Calculated properties

MnPa2S5 [Pbam] | r2SCAN | DOS at the Fermi level (SOC included): 0.17 per eV per atom
orthorhombic SrPtZn [Pnma] | r2SCAN | DOS at the Fermi level (SOC included): 0.31 per eV per atom
orthorhombic La4PTe3 [Cmmm] | r2SCAN+rVV10 | DOS at the Fermi level (SOC included): 0.48 per eV per atom
orthorhombic Cr2ZrSbO8 [Cmmm] | r2SCAN+U | DOS at the Fermi level (SOC included): 0.30 per eV per atom
tetragonal Mg2Ir4AlSi3 [P-4m2] | r2SCAN | DOS at the Fermi level (SOC included): 0.28 per eV per atom | cohesive energy including spin-orbit coupling: 5.38 eV per atom
monoclinic NiInSn3 [C2/m] | r2SCAN | DOS at the Fermi level (SOC included): 0.31 per eV per atom
tetragonal DyIrSi3 [I4mm] | r2SCAN | DOS at the Fermi level (SOC included): 0.24 per eV per atom
PdRhTeO6 [P-31c] | r2SCAN | DOS at the Fermi level (SOC included): 0.15 per eV per atom
Ti4TaRh5 [P4/mmm] | r2SCAN | DOS at the Fermi level (SOC included): 0.69 per eV per atom | cohesive energy including spin-orbit coupling: 5.98 eV per atom
orthorhombic TaIrCu [Imm2] | r2SCAN | DOS at the Fermi level (SOC included): 0.52 per eV per atom | cohesive energy including spin-orbit coupling: 6.32 eV per atom
Sr2PtAuN [P4/mmm] | r2SCAN | DOS at the Fermi level (SOC included): 0.38 per eV per atom
CaRhSn2 [Cmcm] | r2SCAN | DOS at the Fermi level (SOC included): 0.36 per eV per atom
hexagonal PaRuP [P-6m2] | r2SCAN | DOS at the Fermi level (SOC included): 0.49 per eV per atom
ScPt5Al2 [I4/mmm] | r2SCAN | DOS at the Fermi level (SOC included): 0.18 per eV per atom | cohesive energy including spin-orbit coupling: 5.72 eV per atom
tetragonal Ba2Mg3AuSn4 [P-4m2] | r2SCAN | DOS at the Fermi level (SOC included): 0.31 per eV per atom
cubic NiRuZnSn [F-43m] | r2SCAN | DOS at the Fermi level (SOC included): 0.46 per eV per atom
tetragonal HfZnGe [I4/mmm] | r2SCAN | DOS at the Fermi level (SOC included): 0.34 per eV per atom
tetragonal Ta2Pt9In [P4/mmm] | r2SCAN | DOS at the Fermi level (SOC included): 0.51 per eV per atom
cubic Pd4SnSe8 [F-43m] | r2SCAN | DOS at the Fermi level (SOC included): 0.76 per eV per atom
HgZnO2 [I-42d] | r2SCAN | DOS at the Fermi level (SOC included): 0.017 per eV per atom
Ca3Pa2PuP6 [C2/m] | r2SCAN | DOS at the Fermi level (SOC included): 0.64 per eV per atom
orthorhombic BaLaPt10 [Pmmm] | r2SCAN | DOS at the Fermi level (SOC included): 0.65 per eV per atom
γ-Au9In4 | r2SCAN | DOS at the Fermi level (SOC included): 0.14 per eV per atom
Sc3PaS6 [P21/m] | r2SCAN | DOS at the Fermi level (SOC included): 0.43 per eV per atom
AgMn2Te4 [Fd-3m] | r2SCAN+rVV10 | DOS at the Fermi level (SOC included): 0.42 per eV per atom
orthorhombic Ca3OsN3 [Cmcm] | r2SCAN | DOS at the Fermi level (SOC included): 0.24 per eV per atom | cohesive energy including spin-orbit coupling: 4.94 eV per atom
tetragonal HfAl2 [I41/amd] | r2SCAN | DOS at the Fermi level (SOC included): 0.25 per eV per atom | cohesive energy including spin-orbit coupling: 4.88 eV per atom
CsCl-type PuTe | r2SCAN+rVV10 | DOS at the Fermi level (SOC included): 0.94 per eV per atom
Hf2CoNi [Amm2] | r2SCAN | DOS at the Fermi level (SOC included): 0.61 per eV per atom | cohesive energy including spin-orbit coupling: 5.71 eV per atom
tetragonal SrPt2As2 [P4/nmm] | r2SCAN | DOS at the Fermi level (SOC included): 0.59 per eV per atom
tetragonal HfZr5Zn4 [P4/mmm] | r2SCAN | DOS at the Fermi level (SOC included): 0.57 per eV per atom | cohesive energy including spin-orbit coupling: 4.23 eV per atom
tetragonal Ta4CoP [I422] | r2SCAN | DOS at the Fermi level (SOC included): 0.34 per eV per atom | cohesive energy including spin-orbit coupling: 6.94 eV per atom